First-principles data

Calculations on KMn₂F₇ (space group Cmmm, No. 65) with DFT (r2SCAN) yield a formation energy of -2.86 eV per atom. Calculations on CeNi (space group Cmcm) (+1% uniaxial strain along [010], other dimensions held) with DFT (PBEsol) yield a density of states within about 0.2 eV of the Fermi level of 2.231 states/eV per atom, a mean Fermi velocity of 1.596 10⁵ m/s, an energy relative to the unstrained cell of 0.358 meV/atom and a uniaxial stress, positive in tension of 0.867 GPa. Calculations on ScNiPt₄Ga₂ (space group P4/mmm, No. 123) with DFT (r2SCAN) (remark: metallic, and in good metals electrons carry most of the heat) yield a bulk over shear modulus of 3.15, a longitudinal sound speed of 4.40 km/s, a transverse sound speed of 2.08 km/s, a mean sound speed of 2.34 km/s, a Debye temperature of 284 K and a minimum lattice thermal conductivity of 0.79 W/(m K). Calculations on PbSi3CGe3 (space group Pmm2) with hybrid DFT (HSE06) (remark: doubtful) yield a calculated band gap of 0.48 eV. With r2SCAN+rVV10, we obtain for Ta₄MoOSe₉ (space group R3m, No. 160) a states at the Fermi level of 0.43 per eV per atom. Calculations on Au₂PdAl (space group Cmcm, No. 63) with DFT (r2SCAN) yield a volume of 16.2 Å³ per atom. Calculations on Th(AsO4)F (space group C2/m) with r2SCAN shifted to the HSE06 gap yield a refractive index at long wavelengths of 1.70, an electronic permittivity of 2.90, a refractive index at 589 nm of 1.72, a birefringence at long wavelengths of 0.037, a birefringence at 589 nm of 0.039 and a Abbe number of 56. Calculations on HfZr₂Ni₄P₄ (space group Pm, No. 6) with DFT (r2SCAN) yield a sunlight absorbed by an opaque piece of 49 %, a daylight through a 10 nm film of 23 %, a width of hyperbolic range of 0.00 eV and a mean interband ε2 from 800 to 2500 nm of 28. Calculations on cubic BAs (space group F4̄3m, No. 216) with r2SCAN+rVV10 yield a shear modulus of 138 GPa and a Young's modulus of 313 GPa. Measurements on it find a shear modulus of 128 GPa (cubic) and a Young's modulus of 388 GPa (cubic, single crystal). With DFT (r2SCAN), we obtain for La₅ZnSi₃ (space group P6̄2m, No. 189) (remark: metallic, and in good metals electrons carry most of the heat) a bulk over shear modulus of 2.82, a longitudinal sound speed of 3.77 km/s, a transverse sound speed of 1.85 km/s, a mean sound speed of 2.08 km/s, a Debye temperature of 205 K and a minimum lattice thermal conductivity of 0.46 W/(m K). With r2SCAN with HSE06 band edges, we obtain for C incorporated on the P sublattice in marcasite-type FeP₂ (space group Pnnm, No. 58) (in the growth regime where the defect forms most readily) (remark: further charges may be stable) a formation energy with Fermi level in mid gap of 3.33 eV. Calculations on Lu₂O₂(CO₃) (space group Fmm2, No. 42) with DFT (r2SCAN) yield an energy above hull of 30 meV/atom, a cohesive energy of 6.78 eV/atom and a density of 7.94 g/cm³. Calculations on Tl2In3P3S3 (space group Pm) with DFT (PBEsol) (remark: doubtful: the gap is so narrow that the bands may be inverted) yield an electron effective mass of 0.07 electron masses. With r2SCAN+D3(BJ), we obtain for TiTa₂W₃N₆ (space group P3m1, No. 156) a density of states within about 0.4 eV of the Fermi level of 0.354 states/eV per atom. Calculations on Tl₃V₂Cl₉ (space group Cm, No. 8) with r2SCAN+U+rVV10 yield a mean Bader basin volume (Tl) of 30.1 Å³, a mean Bader basin volume (V) of 9.1 Å³ and a mean Bader basin volume (Cl) of 27.2 Å³. Calculations on MnSn₂ (space group Fddd, No. 70) with DFT (r2SCAN) yield an elastic constant (C44) of 36.3 GPa, an elastic constant (C55) of 49.3 GPa and an elastic constant (C66) of 38.9 GPa.